Simulation summary

## Be6TeO5 (P31m)
DFT (PBEsol) results
remark: doubtful
hole eff. mass (directional harmonic avg.): 2.415 m₀

## α-SnSe (Pnma), +3.6% shear strain between [100] and [010]
r2SCAN+rVV10 results
hole eff. mass (directional harmonic avg.): 0.317 m₀
median photon energy hν for optical transitions: 3.121 eV
ΔE vs. the undeformed cell: 1.825 meV per atom
shear stress component: 0.594 GPa
measured: unstrained SnSe (orthorhombic, distorted NaCl, Pnma): hole mass 0.15 m_e